First-principles data

Compound	Space group	Case	Method	Phonon frequency below which 50% of the heat is carried for a grain size of 100 nm [cm^-1]	Phonon frequency below which 90% of the heat is carried for a grain size of 100 nm [cm^-1]
Ba6Sc2W3O18	R-3m	at 300 K	r²SCAN	72	310
Ba6PtS5	C2/m	at 600 K	r²SCAN+rVV10	40	104
Cr3MoSe8	Pm, No. 6	for T = 600 K	r²SCAN+rVV10	71	118